Simulation summary

Crystal; Space group; Case; Method; Remark; Result
beta″-Al₃Mg; -; -; r2SCAN meta-GGA; doubtful; ⟨v_F⟩ 13.47 10⁵ m/s
ordered Hf₀.₅Zr₀.₅TiGe; P4mm; 1:1 superlattice; r2SCAN meta-GGA; -; "density ρ 7.907 g/cm^3; mean nearest-neighbour distance 2.731 angstrom; a 3.811 angstrom; lattice constant c 7.384 angstrom; average distance from Hf to its 5 nearest neighbors 2.794 angstrom; average distance from Zr to its 5 nearest neighbors 2.794 angstrom"